Simulation summary

When TaV2N3 in P4/mmm is calculated with PBEsol, the softest optical mode frequency at q = 0 (negative if unstable) is 21.91 cm⁻¹.
When PdSnF6 in P-31c is calculated with r2SCAN, the energy above the ground-state hull is 6 meV atom⁻¹, the cohesive energy per atom is 3.80 eV per atom, the density ρ is 5.12 g/cc and the E_form (SOC) is -2.217 eV per atom.
When an oxygen-on-nitrogen substitution in wurtzite-derived Mg2PN3 (crystallographic site 8b, atomic coordinates (0.14, 0.2, 0.55)) is calculated with DD-RSH-CAM, the (+1/−1) transition level above the valence band is 4.19 eV and the (+1/−1) transition level below the conduction band is 1.82 eV.
When AlTi2AsO8 in I-42d is calculated with HSE06, the average volume per atom is 11 Å³/atom.
When glassy GaGeSe (atomic ratio Ga:Ge:Se = 29:13:58) is calculated with r2SCAN+rVV10 (remark: a learned potential made the glass), the density ρ is 4.68 g/cc.
When an aluminum-on-tin substitution in AgCuZnSnTe4 in I-4 is calculated with HSE06, the (0/−1) acceptor level above the valence band is 0.06 eV and the (0/−1) acceptor level below the conduction band is 0.38 eV.
We ran rMS-RPBEl on ordered Sr0.5Ca0.5Bi3 in Amm2 (remark: doubtful: it includes the strain energy of another functional's geometry) and found that its ΔE vs. P4/mmm order is -0.216 meV atom⁻¹.
We ran r2SCAN on lanthanum zirconate in C2/m (at T = 300 K) and found that its phonon frequency at which cumulative κ_lat reaches 50% of the total is 45 cm⁻¹ and its phonon frequency at which cumulative κ_lat reaches 90% of the total is 160 cm⁻¹.
When SrCu2GeSe4 in Ama2 is calculated with r2SCAN, the high-frequency dielectric constant ε∞ is 8.22, the ionic dielectric constant is 4.00, the refractive index n is 2.87, the birefringence Δn is 0.300, the below-bandgap Fresnel reflectance is 0.233 and the αel is 32.2 Å³ per formula unit.
When Na2H4Te2O7 in P-1 is calculated with r2SCAN, the compression modulus is 22 GPa.
When Co2PtTe6 in P-31m is calculated with r2SCAN+rVV10, the energy cost of exfoliation per unit area (ΔE_exf) is 37.5 meV/Å², the exfoliation energy per atom is 162 meV atom⁻¹, the Fermi-level DOS of the isolated layer is 0.42 per eV per atom, the single-layer work function Φ is 5.15 eV and the layer thickness between outermost atomic planes is 2.92 Å.
When a TaO2(100)/TlBiTe2(0001) junction is calculated with r2SCAN+rVV10 (remark: this method failed a lab check: work of separation), the work of separation W_sep is 0.327 J/m².
We ran r2SCAN on Hf5Zr in P-62m and found that its average volume per atom is 23 Å³/atom.
When CeHf3O8 in P-1 is calculated with r2SCAN, the shear modulus is 67.7 GPa, the tensile modulus is 173 GPa, the transverse contraction ratio is 0.28, the density ρ is 9.10 g/cc, the bulk modulus −V(∂P/∂V) is 108 GPa and the A^U is 2.4.
We ran r2SCAN on Er2Ni12As7 in P-6 and found that its shear modulus is 52.8 GPa, its tensile modulus is 143 GPa, its transverse contraction ratio is 0.35, its density ρ is 9.20 g/cc, its bulk modulus −V(∂P/∂V) is 162 GPa and its A^U is 0.06.
When MgMn2F6 in R-3 is calculated with r2SCAN+U, the local magnetic moment on Mn is 4.20 Bohr magnetons and the local magnetic moment on F is 0.05 Bohr magnetons.